Simulation summary

| compound | symmetry | system | experimental value | functional | result |
|---|---|---|---|---|---|
| NbSTe | F-43m | on the lattice of PtSTe | - | PBEsol+DMFT | electronic heat capacity coefficient γ 10.296 mJ/(mol K²) |
| WRuRhPt | Pmmm | - | - | DFT-PBEsol | lowest optical phonon at the zone centre (negative if imaginary) 69.24 cm⁻¹; mean linear thermal expansion coefficient at 300 K 7.626 10⁻⁶/K; mean Grüneisen parameter at 300 K 2.665; heat capacity at constant pressure at 300 K 99.00 J/(mol K); entropy at 298.15 K 138.64 J/(mol K) |
| LuInP<sub>2</sub>O<sub>8</sub> | I-4m2 | - | - | DFT-PBEsol | entropy at 298.15 K 201.5 J/(mol K); long-wavelength refractive index (mean over directions) 1.861; birefringence (extraordinary less ordinary index) 0.090 |
| Hf<sub>2</sub>V<sub>3</sub>Co | R-3m | - | - | r2SCAN, harmonic, at constant volume | harmonic heat capacity at 298 K by r2SCAN 139.2 J/(mol K) |
| ScTi<sub>3</sub>C<sub>2</sub>S<sub>2</sub> | P3m1 | - | - | DFT (r2SCAN) | energy above hull 75 meV/atom; cohesive energy 6.33 eV/atom; states at Fermi level 0.47 per eV per atom; unenhanced Sommerfeld coefficient 8.80 mJ/(mol K²); density 4.39 g/cm³ |
| Zr<sub>3</sub>Cu<sub>4</sub>Ga<sub>2</sub> | C2/m | - | - | DFT (r2SCAN) | energy above hull 59 meV/atom; cohesive energy 4.62 eV/atom; states at Fermi level 0.60 per eV per atom; unenhanced Sommerfeld coefficient 12.60 mJ/(mol K²); density 7.62 g/cm³ |
| hexagonal close-packed rhodium (Rh) | - | - | Rh (fcc, Fm-3m): standard entropy = 7.53 cal/(mol K) | DFT (LDA) | entropy at 298.15 K 31.57 J/(mol K) |
| TiCoSi | P-62m | - | - | PBEsol+DMFT | electronic heat capacity coefficient γ 7.488 mJ/(mol K²) |
| CsAg2P6O18 | C2/m | - | - | DFT (r2SCAN) | energy above hull 0.0 meV/atom; cohesive energy 4.82 eV/atom; states at Fermi level 0.06 per eV per atom; unenhanced Sommerfeld coefficient 4.0 mJ/(mol K²); density 3.40 g/cm³ |
| Y2RhSn | P21/m | - | - | DFT (r2SCAN) | energy above hull 40 meV/atom; cohesive energy 5.09 eV/atom; states at Fermi level 0.42 per eV per atom; unenhanced Sommerfeld coefficient 3.92 mJ/(mol K²); density 6.66 g/cm³; formation energy with spin-orbit coupling -0.857 eV/atom |
| AlB2-type MgB2 | P6/mmm | - | linear thermal expansion coefficient = 8.1 10⁻⁶/K, heat capacity = 11.43 cal/(mol K) (293 K), standard entropy = 8.6 cal/(mol K) (298 K) | DFT (r2SCAN) | mean linear thermal expansion coefficient at 300 K 7.923 10⁻⁶/K; mean Grüneisen parameter at 300 K 1.272; heat capacity at constant pressure at 300 K 48.69 J/(mol K); entropy at 298.15 K 33.15 J/(mol K) |
| Li<sub>3</sub>O<sub>2</sub> | C2/m | - | - | PET-MAD, harmonic, on a structure that the potential relaxed and DFT didn't | ratio of the lowest phonon gap's upper edge to its lower (1 if there is no gap) by a learned potential 1.23; zero-point energy by a learned potential 81.6 meV per atom; vibrational entropy at 298 K by a learned potential 65.0 J/(mol K) |
| CaAu<sub>5</sub>Zn | I-4m2 | - | - | DFT (r2SCAN) | energy above hull 0.0 meV/atom; cohesive energy 3.41 eV/atom; states at Fermi level 0.30 per eV per atom; unenhanced Sommerfeld coefficient 4.90 mJ/(mol K²); density 13.68 g/cm³; formation energy with spin-orbit coupling -0.460 eV/atom |
| L12 TaRh<sub>3</sub> | - | - | - | r2SCAN, harmonic, at constant volume | harmonic heat capacity at 298 K by r2SCAN 94.4 J/(mol K) |
| TaCuGa<sub>2</sub> | P4/mmm | - | - | PET-OMAD-S (machine-learned potential) | lowest optical phonon at the zone centre (negative if imaginary) 63.18 cm⁻¹; mean linear thermal expansion coefficient at 300 K 10.88 10⁻⁶/K; mean Grüneisen parameter at 300 K 1.647; heat capacity at constant pressure at 300 K 97.08 J/(mol K); entropy at 298.15 K 148.16 J/(mol K) |
| BaSr2InN | P4/mmm | - | - | r2SCAN+rVV10 | energy above hull 76 meV/atom; cohesive energy 3.31 eV/atom; states at Fermi level 0.46 per eV per atom; unenhanced Sommerfeld coefficient 5.45 mJ/(mol K²); density 4.75 g/cm³ |
| ScHfNb2C4 | R3m | - | - | DFT (r2SCAN) | energy above hull 44 meV/atom; cohesive energy 7.49 eV/atom; states at Fermi level 0.27 per eV per atom; unenhanced Sommerfeld coefficient 5.04 mJ/(mol K²); density 8.01 g/cm³; formation energy with spin-orbit coupling -0.781 eV/atom |
| ScTiSb | I4/mmm | - | - | DFT (r2SCAN) | energy above hull 10 meV/atom; cohesive energy 4.56 eV/atom; states at Fermi level 0.67 per eV per atom; unenhanced Sommerfeld coefficient 4.77 mJ/(mol K²); density 5.59 g/cm³; formation energy with spin-orbit coupling -0.803 eV/atom |
| Bi2ZnCoO6 | R3 | - | - | r2SCAN+U | vibrational entropy (50 K) 21 J/(mol K); vibrational entropy (100 K) 65 J/(mol K); vibrational entropy (200 K) 154 J/(mol K); vibrational entropy (298 K) 228 J/(mol K); vibrational entropy (600 K) 384 J/(mol K); vibrational entropy (1000 K) 507 J/(mol K) |
| Remeika phase La<sub>3</sub>Ru<sub>4</sub>Sn<sub>13</sub> | - | - | - | DFT (r2SCAN) | energy above hull 0.0 meV/atom; cohesive energy 4.42 eV/atom; states at Fermi level 0.43 per eV per atom; unenhanced Sommerfeld coefficient 20.0 mJ/(mol K²); density 8.26 g/cm³; formation energy with spin-orbit coupling -0.454 eV/atom |
| GdY<sub>3</sub>Ni<sub>4</sub> | Pm | - | - | DFT (r2SCAN) | energy above hull 3 meV/atom; cohesive energy 4.73 eV/atom; states at Fermi level 0.70 per eV per atom; unenhanced Sommerfeld coefficient 13.12 mJ/(mol K²); density 6.79 g/cm³ |
| Ta<sub>2</sub>V<sub>4</sub>W<sub>5</sub> | P-1 | - | - | DFT (r2SCAN) | energy above hull 93 meV/atom; cohesive energy 6.81 eV/atom; states at Fermi level 0.89 per eV per atom; unenhanced Sommerfeld coefficient 23.2 mJ/(mol K²); density 14.62 g/cm³; formation energy with spin-orbit coupling -0.031 eV/atom |
| Sr2AgAu3Sn4 | P-4m2 | - | - | DFT (r2SCAN) | energy above hull 0.0 meV/atom; cohesive energy 3.52 eV/atom; states at Fermi level 0.35 per eV per atom; unenhanced Sommerfeld coefficient 8.3 mJ/(mol K²); density 8.90 g/cm³; formation energy with spin-orbit coupling -0.552 eV/atom |
| VNi4Rh2 | P1 | - | - | DFT (r2SCAN) | energy above hull 82 meV/atom; cohesive energy 5.00 eV/atom; states at Fermi level 1.05 per eV per atom; unenhanced Sommerfeld coefficient 17.36 mJ/(mol K²); density 9.87 g/cm³ |
| CuZrF<sub>6</sub> (copper(II) hexafluorozirconate) | P-1 | - | - | DFT (r2SCAN) | isochoric heat capacity (50 K) 41.6 J/(mol K); isochoric heat capacity (100 K) 92.8 J/(mol K); isochoric heat capacity (200 K) 146.4 J/(mol K); isochoric heat capacity (298 K) 169.6 J/(mol K); isochoric heat capacity (600 K) 190.4 J/(mol K); isochoric heat capacity (1000 K) 196.0 J/(mol K) |
| LaMgCu<sub>2</sub> | R-3m | - | - | DFT (r2SCAN) | energy above hull 29 meV/atom; cohesive energy 3.51 eV/atom; states at Fermi level 0.70 per eV per atom; unenhanced Sommerfeld coefficient 6.60 mJ/(mol K²); density 5.76 g/cm³ |
| La<sub>5</sub>Ge<sub>2</sub>Te<sub>2</sub> | Cmce | - | - | r2SCAN+rVV10 | energy above hull 58 meV/atom; cohesive energy 5.11 eV/atom; states at Fermi level 0.82 per eV per atom; unenhanced Sommerfeld coefficient 17.46 mJ/(mol K²); density 6.53 g/cm³; formation energy with spin-orbit coupling -1.300 eV/atom |
| WB<sub>6</sub> | R-3c | - | - | PET-MAD, harmonic, on a structure that the potential relaxed and DFT didn't | ratio of the lowest phonon gap's upper edge to its lower (1 if there is no gap) by a learned potential 1.02; zero-point energy by a learned potential 106.9 meV per atom; vibrational entropy at 298 K by a learned potential 76.3 J/(mol K) |
| LuOsB2 | Pnma | - | - | DFT (r2SCAN) | energy above hull 0.0 meV/atom; cohesive energy 6.89 eV/atom; states at Fermi level 0.34 per eV per atom; unenhanced Sommerfeld coefficient 3.16 mJ/(mol K²); density 13.5 g/cm³; formation energy with spin-orbit coupling -0.687 eV/atom |
| K<sub>2</sub>Po<sub>5</sub> | C2/m | - | - | r2SCAN+rVV10 | energy above hull 15 meV/atom; cohesive energy 2.54 eV/atom; states at Fermi level 0.10 per eV per atom; unenhanced Sommerfeld coefficient 1.61 mJ/(mol K²); density 6.67 g/cm³; formation energy with spin-orbit coupling -0.473 eV/atom |
| TlPm<sub>2</sub>I<sub>2</sub> | R-3m | - | - | r2SCAN+rVV10, harmonic | top of the phonon spectrum by r2SCAN 152 cm⁻¹; vibrational entropy at 298 K by r2SCAN 247.5 J/(mol K); frequency of the most imaginary phonon by r2SCAN with dispersion forces (negative, or 0 if there is none) 0 cm⁻¹ |
| ordered Sc<sub>1.5</sub>In<sub>0.5</sub>N | P6<sub>3</sub>/mmc | element: In, at: M | - | r2SCAN, harmonic | ratio of the lowest phonon gap's upper edge to its lower (1 if there is no gap) by r2SCAN 1.14; zero-point energy by r2SCAN 56.4 meV per atom; vibrational entropy at 298 K by r2SCAN 64.8 J/(mol K); lowest phonon at M (negative if imaginary) by r2SCAN 70 cm⁻¹; mean frequency of In's vibrations by r2SCAN 101 cm⁻¹; mean force constant of In by r2SCAN 76 N/m |